First-principles data

We ran r2SCAN+SOC on TlSe-type GaInSe2 (remark: The undoped crystal's own electrons and holes change the coefficient by 10 μV/K or more up to 10²⁰ per cm³ at 300 K, up to 10²⁰ at 600 K and up to 10²⁰ at 900 K, and the second set's often at heavier doping and lower temperature too. Those values hang on the overlap, and on giving electrons and holes the same relaxation time. r2SCAN can close a real gap. HSE06 gives these bands a gap of 0.10 eV) and found that its a-axis electrical conductivity per relaxation time σ/τ of the undoped material at 300 K is 4.0 ×10¹⁸ per Ω m s, its a-axis electrical conductivity per relaxation time σ/τ of the undoped material at 600 K is 6.6 ×10¹⁸ per Ω m s, its a-axis electrical conductivity per relaxation time σ/τ of the undoped material at 900 K is 9.4 ×10¹⁸ per Ω m s, its σ_c/τ (undoped, 300 K) is 3.3 ×10¹⁸ per Ω m s, its σ_c/τ (undoped, 600 K) is 6.3 ×10¹⁸ per Ω m s and its σ_c/τ (undoped, 900 K) is 10 ×10¹⁸ per Ω m s.
When Al2Pd3Ti4 in C2/m is calculated with r²SCAN, the plasma frequency ω_p is 2.34 eV, the rms electron group velocity at E_F is 2.34 ×10⁵ m/s, the interconnect figure of merit ρλ is 22.4 ×10⁻¹⁶ Ω m², the smallest intraband plasma frequency is 2.02 eV, the highest plasma frequency ω_p in any direction is 2.70 eV and the ρλ product along the best axis is 17.3 ×10⁻¹⁶ Ω m².
When GaO6TeY in P-31c (T = 600 K) is calculated with r²SCAN, the cutoff frequency for 50% of the phonon heat transport in 100 nm grains is 87 cm⁻¹ and the cutoff frequency for 90% of the phonon heat transport in 100 nm grains is 232 cm⁻¹.
When S3YYb in Cmcm is calculated with r²SCAN, the mean Bader basin volume V_Bader of Yb is 14.2 Å^3, the mean Bader basin volume V_Bader of Y is 14.7 Å^3 and the mean Bader basin volume V_Bader of S is 27.5 Å^3.
We ran r2SCAN+rVV10 on C13H13NOS in Pc and found that its energy above hull (E_hull) is 157 meV/atom, its E_coh per atom is 4.98 eV atom⁻¹ and its density ρ is 1.42 g cm⁻³.
We ran r2SCAN+SOC on O8S2TlV in R-3 and found that its spin contribution to the magnetization is 0.14 T.
We ran r2SCAN+rVV10 on C10H22N2O in C2/c and found that its energy above hull (E_hull) is 65 meV/atom, its E_coh per atom is 4.27 eV atom⁻¹ and its density ρ is 1.20 g cm⁻³.
We ran r2SCAN+U on Ba3HfO9V2 in C2 (T = 300 K) and found that its median mean free path of heat carriers is 41 nm, its median group velocity v_g of the heat carriers is 3.0 km s⁻¹ and its median lifetime of heat-carrying phonons is 12 ps.
When BaCl4Pu in C2/c is calculated with r2SCAN+rVV10, the 300 K effective density of valence-band states N_V is 2.3e+21 per cm³ and the E(VB) − E(VB−1) in the spin channel of the valence-band maximum is 0.00 eV.
When brownmillerite-type AlMnO5Sr2 is calculated with r2SCAN+U, the energy above hull (E_hull) is 3 meV/atom and the density ρ is 4.75 g cm⁻³.
We ran r²SCAN on F2O3Tc2 in P-1 and found that its E(VB) − E(VB−1) in the spin channel of the valence-band maximum is 0.00 eV.
We ran r²SCAN on a neutral missing F atom in AgF6Pd in P-1 (F-rich chemical potentials, position 2i, (x, y, z) = (0.16, 0.95, 0.36)) and found that its unrelaxed formation energy E_f is 2.36 eV and its Δμ_tot is -1 μ_B.
We ran r2SCAN+SOC on p-type carriers in Cd4HgTe5 in R3m (remark: The undoped crystal's own electrons and holes change the coefficient by 10 μV/K or more up to 10¹⁸ per cm³ at 600 K and up to 10¹⁹ at 900 K, and the second set's often at heavier doping and lower temperature too. Those values, of which some even have their sign reversed, hang on the gap, and on giving electrons and holes the same relaxation time. r2SCAN usually makes a gap too narrow. HSE06 gives these bands a gap of 0.75 eV) and found that its absolute Seebeck coefficient S(T = 600 K) at doping level N = 1e+18 cm⁻³ is 394 μV/K, its absolute Seebeck coefficient S(T = 600 K) at doping level N = 1e+19 cm⁻³ is 311 μV/K, its absolute Seebeck coefficient S(T = 600 K) at doping level N = 1e+20 cm⁻³ is 140 μV/K and its absolute Seebeck coefficient S(T = 600 K) at doping level N = 1e+21 cm⁻³ is 58 μV/K.
When Pt on Al's site in wurtzite AlN in P63mc is calculated with HSE, the 0–0 transition energy for hole capture starting from charge state -1 is 2.83 eV, the reorganization energy for hole capture by the q = -1 defect is 0.62 eV, the mean energy of the phonons coupled to hole capture by a centre of charge -1 is 72 meV, the lower limit of the Huang-Rhys parameter for hole capture at q = -1 is 8.5, the classical activation barrier to radiationless hole capture at a centre of charge -1 is 2.00 eV and the luminescence band maximum for radiative capture of a hole by the defect with charge -1 is 2.22 eV.
We ran r²SCAN on Sc6SiS4 in Cmcm and found that its plasma frequency ω_p is 2.22 eV, its rms electron group velocity at E_F is 2.64 ×10⁵ m/s, its interconnect figure of merit ρλ is 29.2 ×10⁻¹⁶ Ω m², its smallest intraband plasma frequency is 1.92 eV, its highest plasma frequency ω_p in any direction is 2.48 eV and its ρλ product along the best axis is 24.7 ×10⁻¹⁶ Ω m².
We ran r²SCAN on orthorhombic zinc tin nitride in Pna21 and found that its density ρ is 6.54 g cm⁻³, its ΔE vs. competing phases is -71 meV/atom and its E_coh per atom is 3.67 eV atom⁻¹.
We ran HSE on p-type carriers in Pr2O2Te (praseodymium oxytelluride) in I4/mmm and found that its absolute Seebeck coefficient S(T = 600 K) at doping level N = 1e+18 cm⁻³ is 708 μV/K, its absolute Seebeck coefficient S(T = 600 K) at doping level N = 1e+19 cm⁻³ is 510 μV/K, its absolute Seebeck coefficient S(T = 600 K) at doping level N = 1e+20 cm⁻³ is 314 μV/K and its absolute Seebeck coefficient S(T = 600 K) at doping level N = 1e+21 cm⁻³ is 131 μV/K.
We ran HSE on BaCaSb in P4/nmm and found that its density of states within about 0.2 eV of the Fermi energy is 1.433 states/eV per atom.
We ran r2SCAN+rVV10 on NpTeCl9 in P-1 and found that its volume per atom is 28.8 Å³/atom.
When TaNi9Ga2 in P4/mmm is calculated with r²SCAN, the plasma frequency ω_p is 2.42 eV, the rms electron group velocity at E_F is 2.27 ×10⁵ m/s, the interconnect figure of merit ρλ is 25.2 ×10⁻¹⁶ Ω m², the smallest intraband plasma frequency is 2.10 eV, the highest plasma frequency ω_p in any direction is 2.56 eV and the ρλ product along the best axis is 21.8 ×10⁻¹⁶ Ω m².
We ran r2SCAN+rVV10 on C26H24N2O4 in P-1 and found that its 11 component of the elastic stiffness tensor in Voigt notation is 20.0 GPa, its 12 component of the elastic stiffness tensor in Voigt notation is 9.7 GPa, its 13 component of the elastic stiffness tensor in Voigt notation is 7.8 GPa, its 22 component of the elastic stiffness tensor in Voigt notation is 40.8 GPa, its 23 component of the elastic stiffness tensor in Voigt notation is 12.2 GPa and its 33 component of the elastic stiffness tensor in Voigt notation is 14.6 GPa.
We ran r²SCAN on MgPd8As2 in Cm and found that its plasma frequency ω_p is 3.48 eV, its rms electron group velocity at E_F is 4.39 ×10⁵ m/s, its interconnect figure of merit ρλ is 18.7 ×10⁻¹⁶ Ω m², its smallest intraband plasma frequency is 2.85 eV, its highest plasma frequency ω_p in any direction is 4.04 eV and its ρλ product along the best axis is 14.3 ×10⁻¹⁶ Ω m².
When I4/mmm In(101) on I4/mmm ZrAl3(001) is calculated with r2SCAN+rVV10, the interface separation energy is 1.93 J/m^2, the shortest interatomic distance across the interface is 2.89 angstrom and the Φ(In) − Φ(ZrAl3) is -0.240 eV.
We ran r2SCAN with HSE06 band edges on S on F's site in tetragonal LaOF in P4/nmm (in the growth that favours it most) and found that its defect formation energy with E_F halfway between the VBM and CBM is 1.14 eV.